[r²SCAN] Ag5Cu2F12 in C2/m: formation energy = -1.45 eV per atom
[PBE0] β-gallium sesquioxide in C2/m, No. 12, complex formed by substitutional C on the O site and substitutional C on the O site (CO–CO) (remark: C_O–C_O(+6) may not be converged; the host may rearrange around C_O–C_O(+6); the host may rearrange around C_O(+2)): binding energy (positive if they attract) (C_O(+2) + C_O(+4) → C_O–C_O(+6)) = -1.23 eV
[r2SCAN + SOC] AsBaF in Cmcm, No. 63 (remark: The undoped crystal's own electrons and holes change the coefficient by 10 μV/K or more up to 10²⁰ per cm³ at 300 K, up to 10²¹ at 600 K and up to 10²¹ at 900 K, and the second set's often at heavier doping and lower temperature too. Those values, of which some even have their sign reversed, hang on the overlap, and on giving electrons and holes the same relaxation time. r2SCAN can close a real gap. HSE06 gives these bands no gap): undoped Seebeck coefficient (300 K) = -2 μV/K, undoped Seebeck coefficient (600 K) = 0 μV/K, undoped Seebeck coefficient (900 K) = 1 μV/K
[r²SCAN] Ga₅Mn₂ in P4/mbm, No. 127, evaluated at temperature T = 300 K: median speed (heat carriers along the worst direction) = 1.7 km/s, median lifetime (heat carriers along the worst direction) = 6.1 ps
[r²SCAN] Mg3P2 in Ia-3: mean phonon frequency (Mg) = 238 cm-1, mean phonon frequency (P) = 255 cm-1
[r2SCAN+rVV10] K₂NdSe₄Tb in P2/m, No. 10 (remark: 4f levels left out): energy above hull = 3 meV/atom, density = 4.89 g/cm³
[r2SCAN+rVV10] Pd₅Ti₃ in P4/mmm, No. 123, substitutional Li on the Ti site (LiTi) (next to 9 Pd and 5 Ti), sublattice concentration 1/12: substitution energy = 0.70 eV
[r²SCAN] LaPd₁₀Pt₂ in Fmmm, No. 69: resistivity times mean free path along worst axis = 17.3 ×10⁻¹⁶ Ω m²
[r²SCAN] As₂STi₅ in Pbam, No. 55: interband ε2 (3 eV) = 11, interband ε2 (5 eV) = 8.5
[r²SCAN] B₂Ba₂ClO₆Yb in P2₁/m, No. 11, evaluated at temperature T = 300 K: frequency below which heat is carried (50%) = 44 cm-1, frequency below which heat is carried (90%) = 141 cm-1
[r2SCAN+rVV10 with HSE06 band edges] ScBO₃(10-11)/InGaZnO₄(11-20) heterojunction: valence offset (film less substrate) = -0.131 eV, conduction offset (film less substrate) = 3.20 eV
[r2SCAN+rVV10] Br₉Cs₃Tb₂ in R-3c, No. 167: rms displacement along one axis at 0 K (Cs) = 0.055 Å, rms displacement along one axis at 0 K (Tb) = 0.040 Å, rms displacement along one axis at 0 K (Br) = 0.056 Å
[r2SCAN with HSE06 band edges] CaGa2O4 in Pna21, interstitial O: zero phonon line (hole capture at charge -1) = 2.77 eV, classical barrier to nonradiative capture (hole capture at charge -1) = 0.03 eV
[r²SCAN] IrNi₈ in I4/mmm, No. 139: resistivity times mean free path along worst axis = 8.13 ×10⁻¹⁶ Ω m², spin polarisation of current = 58 %
[r²SCAN] Ti4GaAl in C2/m: permittivity at 633 nm (ε1) = 2.6, permittivity at 633 nm (ε2) = 23
[r2SCAN+rVV10] As₃Ga₅Se₃ in Pmm2, No. 25: vibrational free energy (50 K) = 31 meV/atom, vibrational free energy (100 K) = 27 meV/atom, vibrational free energy (298 K) = -23 meV/atom, vibrational free energy (600 K) = -159 meV/atom, vibrational free energy (1000 K) = -399 meV/atom